DFT results

Na$_{2}$MnCrSe$_{4}$ in P2/m, No. 10 by r2SCAN -> E$_{f}$ -1.05 eV atom⁻¹